With DFT-PBEsol, we obtain for LuNiSiN (space group P4/nmm) a lowest optical phonon at the zone centre (negative if imaginary) of 98.52 cm⁻¹, a resistivity from phonons at 300 K (in the basal plane) of 24.84 μΩ cm, a resistivity from phonons at 300 K (along c) of 20.05 μΩ cm, an electron-phonon coupling constant λ of 0.288 and an electrons' mean free path at 300 K of 8.958 nm.
Calculations on In4PdRhBa2 (space group #38) with DFT-r2SCAN yield a mean Bader charge (Ba) of 1.20 e, a mean Bader charge (Rh) of -1.07 e, a mean Bader charge (Pd) of -0.99 e and a mean Bader charge (In) of -0.08 e.
Calculations on BiSr3As (space group #14) with DFT-HSE06 yield a calculated band gap of 0.8 eV.
With r2SCAN + SOC, we obtain for ZrGeSe3S (space group #36) (remark: The undoped crystal's own electrons and holes change the coefficient by 10 μV/K or more up to 10¹⁸ per cm³ at 900 K, and the second set's often at heavier doping and lower temperature too. Those values hang on the gap, and on giving electrons and holes the same relaxation time. r2SCAN usually makes a gap too narrow. HSE06 gives these bands a gap of 1.24 eV) a undoped Seebeck coefficient (a, 600 K) of -498 μV/K, a undoped Seebeck coefficient (a, 900 K) of -350 μV/K, a undoped Seebeck coefficient (b, 600 K) of 196 μV/K, a undoped Seebeck coefficient (b, 900 K) of 204 μV/K, a undoped Seebeck coefficient (c, 600 K) of 649 μV/K and a undoped Seebeck coefficient (c, 900 K) of 493 μV/K.